Simulation summary

formula; space group; system; functional; remark; result
monoclinic Sc₂₀Si₁₂C; P2/m, #10; -; DFT (r2SCAN); -; "occupation n_3d per Sc atom 1.8; occupied Sc 3d band centre relative to EF -1.79 eV; occupation n_3p per Si atom 3.4; occupied Si 3p band centre relative to EF -2.36 eV; occupation n_2p per C atom 3.4; occupied C 2p band centre relative to EF -2.45 eV"
Zr2Be2Tl; Cmmm; -; DFT (r2SCAN); -; "ε2^inter(0.5 eV) 32; ε2^inter(0.75 eV) 37; ε2^inter(1 eV) 30; ε2^inter(1.25 eV) 27; ε2^inter(1.5 eV) 23; ε2^inter(2 eV) 19"
triclinic Ca(BC₄N₄)₂·3H₂O; P-1, #2; -; r2SCAN+rVV10; -; bulk elastic modulus 8 GPa
orthorhombic Sr₂BiGaTe₅; Cmc2₁, #36; -; r2SCAN+rVV10; -; "convex hull distance ΔE_hull 14 meV/atom; E_coh 3.52 eV per atom; ρ_calc 6.03 g/cm³; formation energy with SOC -1.050 eV per atom"
cubic ordered Hg₀.₂₅Cd₀.₇₅Te; P-43m, #215; -; r2SCAN+rVV10; -; "average linear thermal expansivity at T = 300 K 4.2 10⁻⁶/K; mean coefficient of linear thermal expansion from 300 to 1000 K 4.4 10⁻⁶/K; direction-averaged linear thermal expansivity at 300 K from a full quasi-harmonic calculation 4.4 10⁻⁶/K; Grüneisen parameter γ at 300 K 0.46; isochoric temperature derivative of pressure at 300 K 0.54 MPa/K; ZPE-induced relative change in equilibrium volume 0.26 % of volume"
triclinic C₂H₁₈MnN₂O₁₂S₂; P-1, #2; -; r2SCAN + spin-orbit coupling; -; "MCA constant 0.0092 MJ/m³; magnetic anisotropy energy (MAE) 0.018 meV per magnetic atom; magnetic polarization J (spin only) 0.19 T"
orthorhombic Ga₅As₂PS₃; Pmm2, #25; negative charge carriers (e⁻); HSE06 + spin-orbit coupling; -; "peak thermoelectric power factor per relaxation time at 300 K for a thermopower magnitude of 100 μV/K or more 3.4 ×10¹⁰ W/(m K² s); peak thermoelectric power factor per relaxation time at 600 K for a thermopower magnitude of 100 μV/K or more 13 ×10¹⁰ W/(m K² s); peak thermoelectric power factor per relaxation time at 900 K for a thermopower magnitude of 100 μV/K or more 37 ×10¹⁰ W/(m K² s)"
orthorhombic Ru₄Al₃Si; Pmmm, #47; -; hybrid DFT (HSE06); without LO-TO splitting; highest-frequency Γ mode without LO–TO splitting 367 1/cm
tetragonal Sr₂LaPt₄Sn₃; P-4m2, #115; -; DFT (r2SCAN); -; "occupation n_5s per Sn atom 1.5; occupied Sn 5s band centre relative to EF -7.79 eV; occupation n_5p per Sn atom 3.0; occupied Sn 5p band centre relative to EF -3.09 eV"
cubic ordered InAs₀.₂₅P₀.₇₅; P-43m, #215; interstitial Mg atom; the study of a defect (r2SCAN+rVV10, against HSE06's band edges); -; "E_f(defect) at EF = (EV + EC)/2 for the most favorable chemical potentials 0.86 eV; interstitial formation energy at mid-gap (elemental reference) -0.03 eV"
rhombohedral Mg₂Al₃MoS₈; R-3m, #166; -; hybrid DFT (HSE06); -; calculated electronic band gap 2.8 eV
TcSi23O47F; P1; -; DFT (r2SCAN); the magnetic order is undecided; "largest atomic magnetic moment 2.09 μB; μ0M 0.05 T; magnetic energy difference ΔE = E_other − EFM (lowest-energy other order) 0.0 meV per magnetic atom"
triclinic Cu₆MgOF₁₁; P1, #1; -; r2SCAN+U; -; "electric field gradient Vzz at Mg 0.79 ×10²¹ V/m²; EFG asymmetry parameter η at the Mg site 0.56; abs(CQ) for Mg 3.78 MHz; highest NQR transition frequency for Mg 1.08 MHz; electric field gradient Vzz at O -1.99 ×10²¹ V/m²; EFG asymmetry parameter η at the O site 1"
Hf4Ir3Cu; Pmm2; -; DFT (r2SCAN); -; "ε2^inter(3 eV) 14; ε2^inter(5 eV) 13"
trigonal AuAgF₆; P312, #149; -; hybrid DFT (HSE06); -; calculated direct gap Eg,dir 1.539 eV
monoclinic Zr₂CoIrSb₂; Pm, #6; 121Sb Mössbauer resonance; DFT (r2SCAN); -; average isomer shift relative to InSb 2.72 mm/s